compound; symmetry; case; functional; result
kyanite-type Al2GeO5; -; T/K = 600; r²SCAN; "lattice contribution to the thermal conductivity along a within one grain of size 100 nm 7.1 W m-1 K-1; lattice thermal conductivity κ_L of an individual 100 nm crystallite along the b axis 5.6 W m-1 K-1; lattice contribution to the thermal conductivity along c within one grain of size 100 nm 6.8 W m-1 K-1"
Hf(SeO3)2; R3; -; r2SCAN+rVV10; "mean Bader atomic volume of hafnium 10.2 Å³; mean Bader atomic volume of selenium 15.7 Å³; mean Bader atomic volume of oxygen 15.6 Å³"